Computed values

Calculations on CH6CdI3N3 (P21/c) with r2SCAN+rVV10 yield an energy above hull of 19 meV/atom, a cohesive energy of 3.43 eV/atom, a density of 3.62 g/cm³ and a formation energy with spin-orbit coupling of -0.435 eV/atom.